Calculated properties

crystal & space group & functional & formation energy relative to the convex hull [meV per atom] & cohesive energy E_c [eV atom⁻¹] & calculated density [g/cm³] & ΔE_f with SOC [eV atom⁻¹] \\
\hline
CaAgSb & P63mc & r2SCAN+rVV10 & 6 & 3.53 & 6.08 & -0.799 \\